| Formula | Space group | System | Theory | Remark | Result | expt. |
|---|---|---|---|---|---|---|
| OsSbSe | P21/c, monoclinic | nitrogen atom occupying a selenium lattice site | r2SCAN with HSE06 band edges | further charges may be stable | (+/-) transition level above the valence band 0.75 eV; (+/-) transition level below the conduction band 1.04 eV | - |
| Cs2Rb3Br5 | C2/m, monoclinic | barium atom occupying a cesium lattice site | HSE06 | - | (+/0) donor level above the valence band 4.99 eV; (+/0) donor level below the conduction band 0.21 eV | - |
| CdZn4Se4S | Imm2, orthorhombic | lithium atom occupying a cadmium lattice site | DD-RSH-CAM | further charges may be stable | (+/0) donor level above the valence band 0.27 eV; (+/0) donor level below the conduction band 2.63 eV; (0/-) acceptor level above the valence band 0.30 eV; (0/-) acceptor level below the conduction band 2.61 eV | - |
| beta-Li3TaO4 | - | oxygen vacancy, Wyckoff position 8f (0.2, 0.12, 0.37) | r2SCAN with HSE06 band edges | further charges may be stable | (-/2-) double acceptor level above the valence band 5.59 eV; (-/2-) double acceptor level below the conduction band 0.62 eV | - |
| Zn2SnSiP4 | I-4, tetragonal | tin vacancy | HSE06 | further charges may be stable | (2+/+) double donor level above the valence band 0.54 eV; (2+/+) double donor level below the conduction band 1.41 eV; (+/0) donor level above the valence band 0.84 eV; (+/0) donor level below the conduction band 1.11 eV; (0/3-) transition level above the valence band 1.71 eV; (0/3-) transition level below the conduction band 0.24 eV | - |
| ZnAlAsSe | R3m, rhombohedral | hydrogen interstitial defect | r2SCAN with HSE06 band edges | - | (+/-) transition level above the valence band 1.38 eV; (+/-) transition level below the conduction band 1.04 eV | - |
| 4H-SiC | - | rhenium atom occupying a carbon lattice site, Wyckoff position 2a (0, 0, 0.19) | r2SCAN with HSE06 band edges | further charges may be stable | (3+/2+) triple donor level above the valence band 0.41 eV; (3+/2+) triple donor level below the conduction band 2.73 eV; (2+/+) double donor level above the valence band 0.90 eV; (2+/+) double donor level below the conduction band 2.24 eV; (+/0) donor level above the valence band 1.94 eV; (+/0) donor level below the conduction band 1.20 eV | - |
| Ca2ZrTiSi2O10 | P-1, triclinic | silicon vacancy | HSE06 | further charges may be stable | (4+/3+) transition level above the valence band 0.53 eV; (4+/3+) transition level below the conduction band 4.48 eV; (3+/2+) triple donor level above the valence band 1.84 eV; (3+/2+) triple donor level below the conduction band 3.18 eV; (2+/0) transition level above the valence band 2.02 eV; (2+/0) transition level below the conduction band 3.00 eV | - |
| B | Pnnm, orthorhombic | carbon on a lattice site, Wyckoff site 4g, x = 0.15, y = 0.23, z = 0 | r2SCAN with HSE06 band edges | further charges may be stable | (+/0) donor level above the valence band 2.17 eV; (+/0) donor level below the conduction band 0.04 eV | B (beta-rhombohedral, R-3m): defect level below the conduction band 0.32 eV (single crystal, for C, donor) |
| diamond cubic Si | - | hydrogen–gold complex (H_i–Au_Si) | HSE06 | at or just beyond a band edge in HSE06 | (2+/+) double donor level above the valence band -0.08 eV; (2+/+) double donor level below the conduction band 1.22 eV | - |
| olivine-type Mg2SiS4 | Pnma, orthorhombic | interstitial sulfur | HSE06 | further charges may be stable | (2+/0) transition level above the valence band 0.64 eV; (2+/0) transition level below the conduction band 3.39 eV; (0/2-) transition level above the valence band 3.12 eV; (0/2-) transition level below the conduction band 0.90 eV | - |
| hexagonal La2O3 | P-3m1 | Hf on La's site | HSE06 | - | (2+/+) double donor level above the valence band 0.67 eV; (2+/+) double donor level below the conduction band 4.61 eV | - |
| Zn2SeS | R3m, rhombohedral | antisite sulfur on the zinc sublattice, Wyckoff position 3a (0, 0, 0) | HSE06 | further charges may be stable | (2+/+) double donor level above the valence band 0.17 eV; (2+/+) double donor level below the conduction band 2.44 eV; (+/0) donor level above the valence band 0.52 eV; (+/0) donor level below the conduction band 2.09 eV; (0/2-) transition level above the valence band 1.61 eV; (0/2-) transition level below the conduction band 1.00 eV | - |
| CaMg2N2 | P-3m1, trigonal | cobalt atom occupying a magnesium lattice site | r2SCAN with HSE06 band edges | - | (2+/+) double donor level above the valence band 0.75 eV; (2+/+) double donor level below the conduction band 2.51 eV; (+/0) donor level above the valence band 0.84 eV; (+/0) donor level below the conduction band 2.41 eV; (0/-) acceptor level above the valence band 2.50 eV; (0/-) acceptor level below the conduction band 0.75 eV | - |
| ZnZrNb2O8 | P2, monoclinic | nitrogen atom occupying an oxygen lattice site, 2e (0.28, 0.8, 0.81) | r2SCAN with HSE06 band edges | further charges may be stable | (3+/+) transition level above the valence band 1.80 eV; (3+/+) transition level below the conduction band 3.06 eV; (+/0) donor level above the valence band 1.90 eV; (+/0) donor level below the conduction band 2.96 eV; (0/-) acceptor level above the valence band 2.06 eV; (0/-) acceptor level below the conduction band 2.80 eV | - |
| Y3TaO7 | C2221, orthorhombic | fluorine atom occupying an oxygen lattice site, 8c site (0.18, 0.37, 0.54) | HSE06 | - | (+/-) transition level above the valence band 3.98 eV; (+/-) transition level below the conduction band 1.17 eV | - |